Calculated properties

[r²SCAN] cubic V6PtGa in Pm-3, cubic, neutral Va_V, 32 atoms/cell: D(E) averaged from about 0.4 eV below to about 0.4 eV above EF = 1.077 states/eV per atom
[GGA-PBEsol] AuSn in Fm-3m (remark: doubtful): D(E) averaged from about 0.4 eV below to about 0.4 eV above EF = 0.508 states/eV per atom
[r²SCAN] trigonal Ti2TaW2N5 in P3m1, trigonal, S_N (next to 3 Ta and 3 Ti), 1 out of 20: D(E) averaged from about 0.4 eV below to about 0.4 eV above EF = 0.400 states/eV per atom
[r²SCAN] monoclinic Cu4NiSi2S7 in C2, monoclinic, at 1.5 GPa: D(E) averaged from about 0.4 eV below to about 0.4 eV above EF = 0.321 states/eV per atom, spin polarization around the Fermi energy = -19.23 %, maximum atom-resolved spin moment = 1.193 μB